Crystal & Space group & System & Method & Remark & Result \\
\hline
double perovskite lanthanum magnesium titanate & - & - & HSE06 hybrid DFT & - & calculated direct band gap 5.01 eV; calculated energy gap including spin-orbit interaction 4.99 eV; crystallographic density Dx 6.09 g/cm^3; energy relative to competing phases -7 meV/atom \\
Ni3Si & Pm-3m & (110) surface, ending in NiSi over 2 Ni and, on the other side, ending in 2 Ni over NiSi & r2SCAN meta-GGA & - & mean E_surf 2.59 J/m^2; average of the principal surface stresses (mean of both faces, tension positive) 1.8 N/m \\
Sc4AgZn2Al & R-3m & neutral Sc antisite on the Al site, supercell of 32 atoms & DFT (PBEsol) & - & electronic density of states near the Fermi level (within about 0.4 eV) 0.980 states/eV per atom \\
CaLa2RuC4 & C2/m & - & r2SCAN meta-GGA & - & avg. Bader charge (Ca) 1.33 e; avg. Bader charge (La) 1.60 e; avg. Bader charge (Ru) -0.59 e; avg. Bader charge (C) -0.99 e \\
Sc4Bi3 & I-43d & - & r²SCAN+rVV10 & - & first-neighbor distance r(Sc–Bi) 3.03 Å \\
Mo9Se11 & P6_3/m & at T = 600 K & r2SCAN meta-GGA & metallic, and in good metals electrons carry most of the heat; the lattice part leaves out scattering by electrons, so may be too high & a-axis phonon thermal conductivity κph 0.78 W/m-K; κL along b 0.78 W/m-K; phonon thermal conductivity parallel to c 1.7 W/m-K \\
a-Ge0.61Ti0.39O2 & - & - & r²SCAN+rVV10 & a learned potential made the glass & ε∞ 3.43; zero-frequency dielectric constant 10.1 \\
AgNiF3 & Cmcm & - & r²SCAN+U & - & gravimetric heat capacity at constant volume (298 K) 0.493 J/g·K \\
LiMgAlH6 & P321 & at T = 300 K & r2SCAN meta-GGA & - & lattice thermal conductivity κL 11 W/m-K; phonon thermal conductivity of the isotopically pure crystal 11 W/m-K; κL at 100 nm grain size 6.3 W/m-K; phonon thermal diffusivity 5.3 mm²/s; isochoric heat capacity Cv 2.03 MJ/(m³ K); anharmonic linewidth/frequency (heat-capacity-weighted, %) 1.4 \\
(2 1 1) LaCu2O4 surface & I4_1/a & outermost layer O, subsurface LaO, from the bulk band edges & r2SCAN meta-GGA & - & conduction band minimum below the vacuum level 4.4 eV \\
HfI2Br & C2/m & - & r2SCAN meta-GGA & - & mean atomic volume 37 Å^3/atom \\
barium magnesium niobate & P-3m1 & Mg antisite on the Ba site, Wyckoff position 2d (1/3, 2/3, 0.33) & HSE06 hybrid DFT & - & ε(+2/0) − Ev 0.96 eV; Ec − ε(+2/0) 3.31 eV \\
rhombohedral BiAlO3 & R3c & +2.4% biaxial strain in the (11-20) plane & DFT (PBEsol) & - & softest optical mode frequency at q = 0 (negative if unstable) 72.01 cm⁻¹; mean high-frequency relative permittivity 5.993; polarization-averaged long-wavelength refractive index 2.448 \\
BiInTe & Pnma & at 600 K & r²SCAN+rVV10 & - & median free path ℓ of the phonons that carry heat 24 nm; median velocity of the phonons responsible for heat conduction 1.2 km/s; median relaxation time τ of the heat carriers 18 ps \\
VFe6Sn & P4/mmm & - & r2SCAN meta-GGA & - & net magnetization 1.6 μB per atom \\
Cu3P2Se8 & P-3m1 & - & HSE06 hybrid DFT & - & calculated direct band gap 1.04 eV \\